DFT results

Q: What does r²SCAN give for WMo$_2$Al (Ama2)?
A: The convex hull distance ΔE$_{hull}$ is 8 meV per atom, the cohesive energy per atom is 5.90 eV per atom, the electronic density of states at the Fermi level N(E$_F$) is 0.44 per eV per atom, the unenhanced Sommerfeld coefficient γ is 4.16 mJ/(mol K²), the volumetric mass density is 11 g/cm³ and the spin-orbit-corrected formation energy per atom is -0.190 eV per atom.

Q: What does r²SCAN give for CuAg$_2$In$_2$ (C2/c)?
A: The convex hull distance ΔE$_{hull}$ is 81 meV per atom, the cohesive energy per atom is 2.87 eV per atom, the electronic density of states at the Fermi level N(E$_F$) is 0.22 per eV per atom, the unenhanced Sommerfeld coefficient γ is 2.60 mJ/(mol K²) and the volumetric mass density is 9.04 g/cm³.

Task: estimate the r²SCAN result for Pd$_7$Cu$_4$In (P-1).
Answer: convex hull distance ΔE$_{hull}$ 49 meV per atom, cohesive energy per atom 4.09 eV per atom, electronic density of states at the Fermi level N(E$_F$) 0.38 per eV per atom, unenhanced Sommerfeld coefficient γ 10.8 mJ/(mol K²) and volumetric mass density 10.8 g/cm³

Task: estimate the r²SCAN result for Ag$_2$AuZn$_6$ (C2/c).
Answer: convex hull distance ΔE$_{hull}$ 69 meV per atom, cohesive energy per atom 2.04 eV per atom, electronic density of states at the Fermi level N(E$_F$) 0.25 per eV per atom, unenhanced Sommerfeld coefficient γ 5.31 mJ/(mol K²), volumetric mass density 9.74 g/cm³ and spin-orbit-corrected formation energy per atom -0.044 eV per atom

Q: What does r²SCAN give for Mg$_4$Zn (I4/m)?
A: The convex hull distance ΔE$_{hull}$ is 64 meV per atom, the cohesive energy per atom is 1.65 eV per atom, the electronic density of states at the Fermi level N(E$_F$) is 0.36 per eV per atom, the unenhanced Sommerfeld coefficient γ is 4.30 mJ/(mol K²) and the volumetric mass density is 2.63 g/cm³.

Q: What does r²SCAN give for W$_2$Pd$_9$Cu (P4/mmm)?
A: The convex hull distance ΔE$_{hull}$ is 94 meV per atom, the cohesive energy per atom is 4.73 eV per atom, the electronic density of states at the Fermi level N(E$_F$) is 0.62 per eV per atom, the unenhanced Sommerfeld coefficient γ is 17.5 mJ/(mol K²), the volumetric mass density is 13.1 g/cm³ and the spin-orbit-corrected formation energy per atom is -0.006 eV per atom.

Q: What does r²SCAN give for RbPuOsO$_6$ (Imma)?
A: The convex hull distance ΔE$_{hull}$ is 110 meV per atom, the cohesive energy per atom is 5.25 eV per atom, the electronic density of states at the Fermi level N(E$_F$) is 0.30 per eV per atom, the unenhanced Sommerfeld coefficient γ is 6.48 mJ/(mol K²), the volumetric mass density is 6.91 g/cm³ and the spin-orbit-corrected formation energy per atom is -2.060 eV per atom.

Task: estimate the r²SCAN result for Ni$_2$PdPt (Cmmm).
Answer: convex hull distance ΔE$_{hull}$ 18 meV per atom, cohesive energy per atom 4.83 eV per atom, electronic density of states at the Fermi level N(E$_F$) 0.91 per eV per atom, unenhanced Sommerfeld coefficient γ 8.52 mJ/(mol K²), volumetric mass density 13.32 g/cm³ and spin-orbit-corrected formation energy per atom -0.058 eV per atom